* CuZn$_2$AlSe$_4$ (I$\bar{4}$2m, no. 121): r2SCAN+rVV10 r2SCAN phonon thermal conductivity in the a direction at room temperature from Boltzmann transport theory 9.35 W m⁻¹ K⁻¹, phonon thermal conductivity along b at room temperature from r²SCAN Boltzmann transport calculations 9.35 W m⁻¹ K⁻¹, c-axis phonon thermal conductivity κ$_{ph}$ at room temperature (Boltzmann transport equation, r²SCAN meta-GGA) 9.79 W m⁻¹ K⁻¹, Λ at κ$_{cum}$/κ$_L$ = 0.5 (r2SCAN phonon BTE, 300 K) 175.8 nm, Tr(κ$_L$)/3 of the isotopically pure material at room temperature (BTE, r2SCAN functional) 9.69 W m⁻¹ K⁻¹, r2SCAN BTE 4ph share of heat-carrying phonon scattering at room temperature 15.1 %
* cubic BaSnO3 (Pm-3m): DFT (r2SCAN) r2SCAN phonon thermal conductivity in the a direction at room temperature from Boltzmann transport theory 8.45 W m⁻¹ K⁻¹, phonon thermal conductivity along b at room temperature from r²SCAN Boltzmann transport calculations 8.45 W m⁻¹ K⁻¹, c-axis phonon thermal conductivity κ$_{ph}$ at room temperature (Boltzmann transport equation, r²SCAN meta-GGA) 8.45 W m⁻¹ K⁻¹, Λ at κ$_{cum}$/κ$_L$ = 0.5 (r2SCAN phonon BTE, 300 K) 15.8 nm, Tr(κ$_L$)/3 of the isotopically pure material at room temperature (BTE, r2SCAN functional) 8.55 W m⁻¹ K⁻¹, r2SCAN BTE 4ph share of heat-carrying phonon scattering at room temperature 11.7 %; vs observed: thermal conductivity = 9.7 W/(m K) (ceramic, 298 K, 95% dense, laser flash)
* NiCr$_2$S$_4$ (C2/m, no. 12): DFT (r2SCAN) (remark: without scattering by spins) r2SCAN phonon thermal conductivity in the a direction at room temperature from Boltzmann transport theory 4.59 W m⁻¹ K⁻¹, phonon thermal conductivity along b at room temperature from r²SCAN Boltzmann transport calculations 7.94 W m⁻¹ K⁻¹, c-axis phonon thermal conductivity κ$_{ph}$ at room temperature (Boltzmann transport equation, r²SCAN meta-GGA) 6.15 W m⁻¹ K⁻¹, Tr(κ$_L$)/3 of the isotopically pure material at room temperature (BTE, r2SCAN functional) 6.42 W m⁻¹ K⁻¹, r2SCAN Boltzmann-transport lattice thermal conductivity κ$_l$ along the best-conducting direction at room temperature 7.94 W m⁻¹ K⁻¹
* BeAl2SiN4 (I-42m): DFT (r2SCAN) r2SCAN phonon thermal conductivity in the a direction at room temperature from Boltzmann transport theory 102.01 W m⁻¹ K⁻¹, phonon thermal conductivity along b at room temperature from r²SCAN Boltzmann transport calculations 102.01 W m⁻¹ K⁻¹, c-axis phonon thermal conductivity κ$_{ph}$ at room temperature (Boltzmann transport equation, r²SCAN meta-GGA) 118.49 W m⁻¹ K⁻¹, Λ at κ$_{cum}$/κ$_L$ = 0.5 (r2SCAN phonon BTE, 300 K) 127.1 nm, Tr(κ$_L$)/3 of the isotopically pure material at room temperature (BTE, r2SCAN functional) 108.63 W m⁻¹ K⁻¹, r2SCAN BTE 4ph share of heat-carrying phonon scattering at room temperature 2.4 %
* Cu2MgSiSe4 (Pmn21): DFT (r2SCAN) r2SCAN phonon thermal conductivity in the a direction at room temperature from Boltzmann transport theory 3.74 W m⁻¹ K⁻¹, phonon thermal conductivity along b at room temperature from r²SCAN Boltzmann transport calculations 3.08 W m⁻¹ K⁻¹, c-axis phonon thermal conductivity κ$_{ph}$ at room temperature (Boltzmann transport equation, r²SCAN meta-GGA) 3.73 W m⁻¹ K⁻¹, Λ at κ$_{cum}$/κ$_L$ = 0.5 (r2SCAN phonon BTE, 300 K) 130.9 nm, Tr(κ$_L$)/3 of the isotopically pure material at room temperature (BTE, r2SCAN functional) 3.57 W m⁻¹ K⁻¹, r2SCAN BTE 4ph share of heat-carrying phonon scattering at room temperature 13.5 %
* RbScTe2 (R-3m): DFT (r2SCAN) r2SCAN phonon thermal conductivity in the a direction at room temperature from Boltzmann transport theory 2.87 W m⁻¹ K⁻¹, phonon thermal conductivity along b at room temperature from r²SCAN Boltzmann transport calculations 2.87 W m⁻¹ K⁻¹, c-axis phonon thermal conductivity κ$_{ph}$ at room temperature (Boltzmann transport equation, r²SCAN meta-GGA) 2.22 W m⁻¹ K⁻¹, Λ at κ$_{cum}$/κ$_L$ = 0.5 (r2SCAN phonon BTE, 300 K) 11.8 nm, Tr(κ$_L$)/3 of the isotopically pure material at room temperature (BTE, r2SCAN functional) 2.69 W m⁻¹ K⁻¹, r2SCAN BTE 4ph share of heat-carrying phonon scattering at room temperature 12.2 %
* SrPd3O6 (Cmmm): DFT (r2SCAN) (remark: without scattering by electrons) r2SCAN phonon thermal conductivity in the a direction at room temperature from Boltzmann transport theory 35.70 W m⁻¹ K⁻¹, phonon thermal conductivity along b at room temperature from r²SCAN Boltzmann transport calculations 33.51 W m⁻¹ K⁻¹, c-axis phonon thermal conductivity κ$_{ph}$ at room temperature (Boltzmann transport equation, r²SCAN meta-GGA) 36.92 W m⁻¹ K⁻¹, Tr(κ$_L$)/3 of the isotopically pure material at room temperature (BTE, r2SCAN functional) 36.74 W m⁻¹ K⁻¹, r2SCAN Boltzmann-transport lattice thermal conductivity κ$_l$ along the best-conducting direction at room temperature 36.92 W m⁻¹ K⁻¹
* Al$_2$CO (aluminum monoxycarbide) (R$\bar{3}$m, no. 166): DFT (r2SCAN) r2SCAN phonon thermal conductivity in the a direction at room temperature from Boltzmann transport theory 14.71 W m⁻¹ K⁻¹, phonon thermal conductivity along b at room temperature from r²SCAN Boltzmann transport calculations 14.71 W m⁻¹ K⁻¹, c-axis phonon thermal conductivity κ$_{ph}$ at room temperature (Boltzmann transport equation, r²SCAN meta-GGA) 18.24 W m⁻¹ K⁻¹, Λ at κ$_{cum}$/κ$_L$ = 0.5 (r2SCAN phonon BTE, 300 K) 16.9 nm, Tr(κ$_L$)/3 of the isotopically pure material at room temperature (BTE, r2SCAN functional) 15.90 W m⁻¹ K⁻¹, r2SCAN BTE 4ph share of heat-carrying phonon scattering at room temperature 7.1 %
* Na$_7$BiMg$_2$HgTeO$_{12}$ (C2, no. 5): DFT (r2SCAN) r2SCAN phonon thermal conductivity in the a direction at room temperature from Boltzmann transport theory 2.29 W m⁻¹ K⁻¹, phonon thermal conductivity along b at room temperature from r²SCAN Boltzmann transport calculations 2.08 W m⁻¹ K⁻¹, c-axis phonon thermal conductivity κ$_{ph}$ at room temperature (Boltzmann transport equation, r²SCAN meta-GGA) 2.64 W m⁻¹ K⁻¹, Λ at κ$_{cum}$/κ$_L$ = 0.5 (r2SCAN phonon BTE, 300 K) 27.9 nm, Tr(κ$_L$)/3 of the isotopically pure material at room temperature (BTE, r2SCAN functional) 2.37 W m⁻¹ K⁻¹, r2SCAN BTE 4ph share of heat-carrying phonon scattering at room temperature 8.7 %
* CuHg2BSe4 (I-4): DFT (r2SCAN) (remark: without scattering by electrons) r2SCAN phonon thermal conductivity in the a direction at room temperature from Boltzmann transport theory 0.73 W m⁻¹ K⁻¹, phonon thermal conductivity along b at room temperature from r²SCAN Boltzmann transport calculations 0.73 W m⁻¹ K⁻¹, c-axis phonon thermal conductivity κ$_{ph}$ at room temperature (Boltzmann transport equation, r²SCAN meta-GGA) 0.62 W m⁻¹ K⁻¹, Tr(κ$_L$)/3 of the isotopically pure material at room temperature (BTE, r2SCAN functional) 0.71 W m⁻¹ K⁻¹, r2SCAN Boltzmann-transport lattice thermal conductivity κ$_l$ along the best-conducting direction at room temperature 0.73 W m⁻¹ K⁻¹
* Y$_3$ScO$_6$ (R$\bar{3}$, no. 148): DFT (r2SCAN) r2SCAN phonon thermal conductivity in the a direction at room temperature from Boltzmann transport theory 12.61 W m⁻¹ K⁻¹, phonon thermal conductivity along b at room temperature from r²SCAN Boltzmann transport calculations 12.61 W m⁻¹ K⁻¹, c-axis phonon thermal conductivity κ$_{ph}$ at room temperature (Boltzmann transport equation, r²SCAN meta-GGA) 11.51 W m⁻¹ K⁻¹, Λ at κ$_{cum}$/κ$_L$ = 0.5 (r2SCAN phonon BTE, 300 K) 92.8 nm, Tr(κ$_L$)/3 of the isotopically pure material at room temperature (BTE, r2SCAN functional) 12.25 W m⁻¹ K⁻¹, r2SCAN BTE 4ph share of heat-carrying phonon scattering at room temperature 2.1 %
* Cd$_5$OS$_4$ (I$\bar{4}$m2, no. 119): DFT (r2SCAN) r2SCAN phonon thermal conductivity in the a direction at room temperature from Boltzmann transport theory 6.86 W m⁻¹ K⁻¹, phonon thermal conductivity along b at room temperature from r²SCAN Boltzmann transport calculations 6.86 W m⁻¹ K⁻¹, c-axis phonon thermal conductivity κ$_{ph}$ at room temperature (Boltzmann transport equation, r²SCAN meta-GGA) 4.38 W m⁻¹ K⁻¹, Λ at κ$_{cum}$/κ$_L$ = 0.5 (r2SCAN phonon BTE, 300 K) 70.2 nm, Tr(κ$_L$)/3 of the isotopically pure material at room temperature (BTE, r2SCAN functional) 6.19 W m⁻¹ K⁻¹, r2SCAN BTE 4ph share of heat-carrying phonon scattering at room temperature 28.9 %